Computed values

r2SCAN gives Y2MgSn2 (space group P4/mbm) a cell volume V of 264.3 Å³ and a number of atoms in the cell of 10.
r2SCAN gives Ti₅Si (space group Cmmm) a unit cell volume of 193.5 Å³, a number of atoms in the cell of 12 and a volume per atom of 16.12 Å³.